NiAs-type titanium(II) sulfide was studied in vdW-DF-cx, where its volume of the conventional unit cell equals 58.20 Å³ and its number of atoms in the cell equals 4.

GaIn<sub>2</sub>Rh<sub>2</sub>Ru in I4/mmm, no. 139 was studied in r2SCAN meta-GGA, where its volume of the conventional unit cell (24 atoms) equals 371.5 Å³ and its volume per atom equals 15.48 Å³.

FeNi<sub>2</sub>O<sub>4</sub> in Fd-3m, no. 227 was studied in r2SCAN meta-GGA, where its volume of the conventional unit cell equals 549.9 Å³ and its number of formula units Z equals 8.

B4C in Cm was studied in DFT (PBEsol), where its volume of the conventional unit cell equals 215.1 Å³ and its number of atoms in the cell equals 30.